DFT results

According to r²SCAN, BaRhIn (Pnma) has an interband ε2 (3 eV) of 11 and an interband ε2 (5 eV) of 3.6.
At the r²SCAN level, intermetallic Ca$_{6}$Ir$_{7}$Al$_{16}$ (Fm$\bar{3}$m) shows an interband ε2 (0.5 eV) of 106, an interband ε2 (0.75 eV) of 37, an interband ε2 (1 eV) of 27, an interband ε2 (1.25 eV) of 22, an interband ε2 (1.5 eV) of 24 and an interband ε2 (2 eV) of 15.
According to r²SCAN, Sm2Pt3Ge5 (Ibam) has an interband ε2 (3 eV) of 15 and an interband ε2 (5 eV) of 8.2.
According to r²SCAN, PrPt5 (P6/mmm) has an interband ε2 (0.5 eV) of 52, an interband ε2 (0.75 eV) of 40, an interband ε2 (1 eV) of 53, an interband ε2 (1.25 eV) of 38, an interband ε2 (1.5 eV) of 31 and an interband ε2 (2 eV) of 25.
At the r²SCAN level, strontium aluminum silicide (SrAl$_{2}$Si$_{2}$) (P$\bar{3}$m1) shows an interband ε2 (3 eV) of 25 and an interband ε2 (5 eV) of 11.
At the r²SCAN level, Pd3Au2Sn2 (R-3m) shows an interband ε2 (0.5 eV) of 75, an interband ε2 (0.75 eV) of 37, an interband ε2 (1 eV) of 15, an interband ε2 (1.25 eV) of 9.8, an interband ε2 (1.5 eV) of 9.7 and an interband ε2 (2 eV) of 13.
According to r²SCAN, BaAu2 (P6/mmm) has an interband ε2 (3 eV) of 5.6 and an interband ε2 (5 eV) of 5.3.
At the r²SCAN level, palladium copper silicide (Pd$_{5}$Cu$_{2}$Si) (Pbam) shows an interband ε2 (0.5 eV) of 75, an interband ε2 (0.75 eV) of 62, an interband ε2 (1 eV) of 46, an interband ε2 (1.25 eV) of 36, an interband ε2 (1.5 eV) of 26 and an interband ε2 (2 eV) of 17.
At the r²SCAN level, strontium iridium tin antimonide (Sr$_{2}$Ir$_{4}$Sn$_{3}$Sb) (P$\bar{4}$m2) shows an interband ε2 (3 eV) of 9.0 and an interband ε2 (5 eV) of 6.5.
At the r²SCAN level, intermetallic Sr$_{3}$AuZn (Pmmn) shows an interband ε2 (3 eV) of 3.6 and an interband ε2 (5 eV) of 2.9.
At the r²SCAN level, yttrium tantalum carbide (Y$_{2}$Ta$_{2}$C$_{3}$) (C2/m) shows an interband ε2 (0.5 eV) of 13, an interband ε2 (0.75 eV) of 19, an interband ε2 (1 eV) of 23, an interband ε2 (1.25 eV) of 21, an interband ε2 (1.5 eV) of 18 and an interband ε2 (2 eV) of 14.
According to r2SCAN+rVV10, La2Co3 (P-3m1) has an interband ε2 (0.5 eV) of 32, an interband ε2 (0.75 eV) of 40, an interband ε2 (1 eV) of 22, an interband ε2 (1.25 eV) of 25, an interband ε2 (1.5 eV) of 28 and an interband ε2 (2 eV) of 24.